{"formula": "Ga4Al2O9", "sg": "C2/m", "xc": "HSE06", "volume of the unit cell (60 atoms) [Å³]": 611.4}
{"formula": "Rh2CdIn", "sg": "P4/mmm", "xc": "PET-OMat-S (machine-learned potential)", "cell volume [Å³]": 67.57, "number of atoms in the cell": 4, "volume per atom [Å³]": 16.89}
{"formula": "Ba2BiSbO6", "sg": "P4/mmm", "xc": "PBE", "unit-cell volume [Å³]": 169.7, "number of formula units Z": 1, "volume per atom [Å³]": 16.97}
{"formula": "In2Sb2PAs3", "sg": "Pmm2", "xc": "SevenNet-l3i5 (machine-learned potential)", "cell volume V [Å³]": 198.7, "number of formula units Z": 1}
{"formula": "Na6Si2O7", "sg": "P1", "xc": "LDA", "unit cell volume [Å³]": 183.8, "number of formula units Z": 1}
{"formula": "CaTiSi2O6", "sg": "C2/c", "xc": "r²SCAN", "cell volume (Z = 4) [Å³]": 455.6}
{"formula": "Sr2AsF", "sg": "P3m1", "xc": "r²SCAN", "conventional cell volume [Å³]": 119.0, "number of formula units Z": 1}
{"formula": "TiPN3", "sg": "C2/c", "xc": "r2SCAN+rVV10", "unit cell volume (40 atoms) [Å³]": 390.8}
{"formula": "RuPt2", "sg": "Immm", "xc": "optB86b-vdW", "conventional cell volume [Å³]": 88.34, "number of atoms in the cell": 6, "volume per atom [Å³]": 14.72}
{"formula": "La3Cu2In3", "sg": "C2/m", "xc": "r²SCAN", "volume of the conventional unit cell (16 atoms) [Å³]": 414.9}
{"formula": "YNiZn2", "sg": "Cmcm", "xc": "r²SCAN", "volume of the unit cell (Z = 4) [Å³]": 267.8}
{"formula": "AlPO4", "sg": "P21", "xc": "PBE", "conventional cell volume (12 atoms) [Å³]": 194.3, "volume per atom [Å³]": 16.19}
{"formula": "Hf8C5", "sg": "R-3m", "xc": "r²SCAN", "unit cell volume (hexagonal axes) [Å³]": 594.4, "number of formula units Z": 3, "volume per atom [Å³]": 15.24}
{"formula": "InGa2Te2", "sg": "R3m", "xc": "HSE06", "cell volume V (hexagonal axes) [Å³]": 404.5, "number of formula units Z": 3, "volume per atom [Å³]": 26.96}
{"formula": "LuMnRuGe2", "sg": "I-4m2", "xc": "r²SCAN", "unit cell volume [Å³]": 169.1, "number of formula units Z": 2}
{"formula": "Ti4Co5Ni", "sg": "P4/mmm", "xc": "r²SCAN", "remark": "doubtful", "cell volume (Z = 1) [Å³]": 128.6}
{"formula": "MgSiP2", "sg": "P3m1", "xc": "PBEsol", "unit cell volume (4 atoms) [Å³]": 84.55, "volume per atom [Å³]": 21.14}
{"formula": "C2H12F6N2O6P2U2", "sg": "P-1", "xc": "r2SCAN+rVV10", "unit cell volume (Z = 1) [Å³]": 313.6}
{"formula": "AgSc3As2Se2", "sg": "P-4m2", "xc": "WC", "conventional cell volume (8 atoms) [Å³]": 216.3, "volume per atom [Å³]": 27.03}
{"formula": "Ca2Sn3O8", "sg": "C2/m", "xc": "r²SCAN", "unit cell volume [Å³]": 360.4, "number of formula units Z": 2}
{"formula": "HgSO4", "sg": "F-43m", "xc": "MACE-MPA-0 (machine-learned potential)", "unit cell volume [Å³]": 632.2, "number of formula units Z": 4, "volume per atom [Å³]": 26.34}
{"formula": "rhombohedral KNbO3", "sg": "R3m", "xc": "MACE-MPA-0 (machine-learned potential)", "unit cell volume (hexagonal axes, 15 atoms) [Å³]": 205.8}
{"formula": "MgCd2HgSe4", "sg": "Amm2", "xc": "PET-MAD-S 1.6 (machine-learned potential)", "unit-cell volume [Å³]": 454.6, "number of atoms in the cell": 16, "volume per atom [Å³]": 28.42}
{"formula": "Ge3Si7", "sg": "Imm2", "xc": "PBEsol", "unit cell volume [Å³]": 417.9, "number of formula units Z": 2}
{"formula": "CoPt6Ni5", "sg": "Immm", "xc": "PBEsol", "unit cell volume [Å³]": 308.2, "number of formula units Z": 2, "volume per atom [Å³]": 12.84}
{"formula": "NiV2O6", "sg": "Amm2", "xc": "r2SCAN+rVV10", "unit cell volume [Å³]": 252.5, "number of formula units Z": 2}
{"formula": "Rb4SBr2", "sg": "I41/amd", "xc": "r2SCAN+rVV10", "cell volume [Å³]": 1106, "number of atoms in the cell": 28, "volume per atom [Å³]": 39.49}
{"formula": "MnFe4NiAl4", "sg": "R3m", "xc": "r²SCAN", "unit-cell volume (hexagonal axes, 30 atoms) [Å³]": 369.3, "volume per atom [Å³]": 12.31}
{"formula": "Y-211 (BaY2CuO5)", "xc": "r²SCAN", "unit cell volume (Z = 4) [Å³]": 492.5}
{"formula": "AgInTe2", "sg": "I-42d", "xc": "PBEsol", "unit cell volume (Z = 4) [Å³]": 528.0, "volume per atom [Å³]": 33.00}
{"formula": "BaAgZnAlTe4", "sg": "I-4", "xc": "r2SCAN+rVV10", "cell volume V (Z = 2) [Å³]": 503.2}
{"formula": "Cs2PtTe", "sg": "P-3m1", "xc": "r2SCAN+rVV10", "unit-cell volume (Z = 1) [Å³]": 164.3}